Calculated properties

compound  symmetry  theory  result
AgAuInPd  R3̄m, No. 166  DFT (PBE)  unit-cell volume (hexagonal axes, Z = 6) 432.1 Å³; volume per atom 18.01 Å³
Fe2PtMn9  P4/mmm  MACE-MPA-0 (machine-learned potential)  unit cell volume (Z = 1) 141.4 Å³; volume per atom 11.79 Å³
NiO₆P₂  C2, No. 5  DFT (PBE)  unit cell volume 1006 Å³; number of atoms in the cell 36; volume per atom 27.95 Å³
As₄La₃Pd₄  Immm, No. 71  r2SCAN meta-GGA  unit-cell volume 467.9 Å³; number of formula units Z 2
MgNiBi  Pnma  r2SCAN meta-GGA  unit-cell volume (12 atoms) 238.3 Å³
CaNb₂S₆  C2/m, No. 12  MS-B86bl  cell volume V (Z = 2) 455.2 Å³; volume per atom 25.29 Å³
PtSi₂  Pnnm, No. 58  r2SCAN+SOC  volume of the conventional unit cell (Z = 2) 95.73 Å³
MoRhV₂  Fm3̄m, No. 225  r2SCAN meta-GGA  cell volume V (16 atoms) 221.3 Å³
AlGaPbTe₄  I222, No. 23  DFT-LDA  unit cell volume (14 atoms) 426.8 Å³
rock-salt BaO  Fm3̄m, No. 225  r2SCAN meta-GGA  unit cell volume (Z = 4) 170.4 Å³
CuO₂Zn  P4/nmm, No. 129  MACE-MPA-0 (machine-learned potential)  conventional cell volume (Z = 2) 103.7 Å³
LaIrSi3  I4mm  PET-OMat-S (machine-learned potential)  unit cell volume (10 atoms) 182.8 Å³; volume per atom 18.28 Å³
MoS₄W  C2/m, No. 12  PBE+D3(BJ)  volume of the unit cell 417.1 Å³; number of atoms in the cell 24
Co₃TaTi₄  P4/mmm, No. 123  EAM (force field)  volume of the conventional unit cell 121.1 Å³; number of atoms in the cell 8
C7Ge4Si  P3m1  HSEsol+SOC  unit cell volume 130.9 Å³; number of formula units Z 1
Ag₈Ni  I4/mmm, No. 139  HSE12  volume of the conventional unit cell (Z = 2) 303.5 Å³
Hg2ZnSSe2  Cmc21  DFT (PBEsol)  volume of the unit cell (24 atoms) 608.0 Å³
Ag₄CuPd₅  Amm2, No. 38  SevenNet-0 (machine-learned potential)  volume of the unit cell 320.9 Å³; number of formula units Z 2
O₂₈P₈WZr₃  P1, No. 1  r2SCAN meta-GGA  conventional cell volume 588.0 Å³; number of formula units Z 1
MoReS₆Ti  Cm, No. 8  rev-vdW-DF2  cell volume (Z = 2) 320.6 Å³
BGa₇N₈O₁₆Zn₁₆  Pm, No. 6  B3LYP  conventional cell volume 565.4 Å³; number of formula units Z 1
Ni₂RhZr  P4/mmm, No. 123  r2SCAN meta-GGA  volume of the unit cell 54.76 Å³; number of atoms in the cell 4
Cd₃STe₃Zn  R3m, No. 160  MACE-MPA-0 (machine-learned potential)  unit cell volume (hexagonal axes) 774.7 Å³; number of atoms in the cell 24; volume per atom 32.28 Å³
AuAgIn  I4mm  DFT (PBEsol)  conventional cell volume (Z = 2) 111.0 Å³